YNi3Al2 [P6/mmm, #191] by DFT (r2SCAN) → EFG tensor eigenvalue Vzz for Al -2.37 ×10²¹ V/m², electric field gradient asymmetry η at the aluminum nucleus 0.00, modulus of the aluminum nuclear quadrupole coupling e²Qq/h 8.41 MHz, highest pure quadrupole resonance frequency of aluminum 2.52 MHz
FeCoNiIr [Pmmm, #47] by DFT (r2SCAN) → EFG tensor eigenvalue Vzz for Ni -1.34 ×10²¹ V/m², modulus of the nickel nuclear quadrupole coupling e²Qq/h 5.23 MHz, highest pure quadrupole resonance frequency of nickel 2.62 MHz
Ba2Au4Ga3Sb [P-4m2, #115] by DFT (r2SCAN) → EFG tensor eigenvalue Vzz for Ba -2.26 ×10²¹ V/m², electric field gradient asymmetry η at the barium nucleus 0.83, modulus of the barium nuclear quadrupole coupling e²Qq/h 12.9 MHz, highest pure quadrupole resonance frequency of barium 7.17 MHz, EFG tensor eigenvalue Vzz for Sb -13.5 ×10²¹ V/m², electric field gradient asymmetry η at the antimony nucleus 0.00
Ba3GaSb [C2/m, #12] by r²SCAN+rVV10 → EFG tensor eigenvalue Vzz for Ga 1.75 ×10²¹ V/m², electric field gradient asymmetry η at the gallium nucleus 0.62, modulus of the gallium nuclear quadrupole coupling e²Qq/h 7.22 MHz, highest pure quadrupole resonance frequency of gallium 3.83 MHz, EFG tensor eigenvalue Vzz for Sb 3.90 ×10²¹ V/m², electric field gradient asymmetry η at the antimony nucleus 0.25
Sc6Rh5Al7 [P63/mcm] by DFT (r2SCAN) → EFG tensor eigenvalue Vzz for Sc 1.02 ×10²¹ V/m², electric field gradient asymmetry η at the scandium nucleus 0.91, modulus of the scandium nuclear quadrupole coupling e²Qq/h 5.45 MHz, highest pure quadrupole resonance frequency of scandium 1.06 MHz
AgTeF5 [Pnma, #62] by r²SCAN+rVV10 → EFG tensor eigenvalue Vzz for Ag 1.63 ×10²¹ V/m², electric field gradient asymmetry η at the silver nucleus 0.97, EFG tensor eigenvalue Vzz for Te -37.4 ×10²¹ V/m², electric field gradient asymmetry η at the tellurium nucleus 0.02
TlOsH2Br8 [C2/m, #12] by r²SCAN+rVV10 → EFG tensor eigenvalue Vzz for Tl -15.6 ×10²¹ V/m², electric field gradient asymmetry η at the thallium nucleus 0.55, EFG tensor eigenvalue Vzz for H 1.53 ×10²¹ V/m², electric field gradient asymmetry η at the hydrogen nucleus 0.02, modulus of the hydrogen nuclear quadrupole coupling e²Qq/h 0.106 MHz, highest pure quadrupole resonance frequency of hydrogen 0.080 MHz
ScHfCoSi2 [C2/m] by DFT (r2SCAN) → EFG tensor eigenvalue Vzz for Sc -0.86 ×10²¹ V/m², electric field gradient asymmetry η at the scandium nucleus 0.85, modulus of the scandium nuclear quadrupole coupling e²Qq/h 4.59 MHz, highest pure quadrupole resonance frequency of scandium 0.907 MHz, EFG tensor eigenvalue Vzz for Hf 12.9 ×10²¹ V/m², electric field gradient asymmetry η at the hafnium nucleus 0.69
Ca2NiRh4B4 [Fmmm, #69] by DFT (r2SCAN) → EFG tensor eigenvalue Vzz for Ca -3.80 ×10²¹ V/m², electric field gradient asymmetry η at the calcium nucleus 0.69, modulus of the calcium nuclear quadrupole coupling e²Qq/h 3.75 MHz, highest pure quadrupole resonance frequency of calcium 0.764 MHz, EFG tensor eigenvalue Vzz for Ni -2.04 ×10²¹ V/m², electric field gradient asymmetry η at the nickel nucleus 0.37
La2Sn5Ge [I4mm, #107] by DFT (r2SCAN) → EFG tensor eigenvalue Vzz for La -2.06 ×10²¹ V/m², electric field gradient asymmetry η at the lanthanum nucleus 0.06, modulus of the lanthanum nuclear quadrupole coupling e²Qq/h 10.2 MHz, highest pure quadrupole resonance frequency of lanthanum 2.19 MHz, EFG tensor eigenvalue Vzz for Ge 6.28 ×10²¹ V/m², electric field gradient asymmetry η at the germanium nucleus 0.00
CuSeF [C2/m, #12] by r²SCAN+rVV10 → EFG tensor eigenvalue Vzz for F 4.19 ×10²¹ V/m², electric field gradient asymmetry η at the fluorine nucleus 0.84
La3Ir3Si2 [Pnma, #62] by DFT (r2SCAN) → EFG tensor eigenvalue Vzz for Si -2.22 ×10²¹ V/m², electric field gradient asymmetry η at the silicon nucleus 0.68
EuPdIn4 [Cmcm] by DFT (r2SCAN) → EFG tensor eigenvalue Vzz for Eu 8.33 ×10²¹ V/m², electric field gradient asymmetry η at the europium nucleus 0.13, modulus of the europium nuclear quadrupole coupling e²Qq/h 182 MHz, highest pure quadrupole resonance frequency of europium 54.4 MHz, EFG tensor eigenvalue Vzz for Pd 1.76 ×10²¹ V/m², electric field gradient asymmetry η at the palladium nucleus 0.21
Y2ScCu4Ge2Si2 [Immm, #71] by DFT (r2SCAN) → EFG tensor eigenvalue Vzz for Y 3.40 ×10²¹ V/m², electric field gradient asymmetry η at the yttrium nucleus 0.06, EFG tensor eigenvalue Vzz for Sc -1.53 ×10²¹ V/m², electric field gradient asymmetry η at the scandium nucleus 0.67, modulus of the scandium nuclear quadrupole coupling e²Qq/h 8.15 MHz, highest pure quadrupole resonance frequency of scandium 1.66 MHz
Al(SO4)(OH) [C2/c, #15] by DFT (r2SCAN) → EFG tensor eigenvalue Vzz for Al -3.04 ×10²¹ V/m², electric field gradient asymmetry η at the aluminum nucleus 0.26, modulus of the aluminum nuclear quadrupole coupling e²Qq/h 10.8 MHz, highest pure quadrupole resonance frequency of aluminum 3.19 MHz, EFG tensor eigenvalue Vzz for H 4.14 ×10²¹ V/m², electric field gradient asymmetry η at the hydrogen nucleus 0.12
Ca3SiO [Imma, #74] by DFT (r2SCAN) → EFG tensor eigenvalue Vzz for Si -0.139 ×10²¹ V/m², electric field gradient asymmetry η at the silicon nucleus 0.85, EFG tensor eigenvalue Vzz for O 0.049 ×10²¹ V/m², electric field gradient asymmetry η at the oxygen nucleus 0.31, modulus of the oxygen nuclear quadrupole coupling e²Qq/h 0.030 MHz, highest pure quadrupole resonance frequency of oxygen 0.009 MHz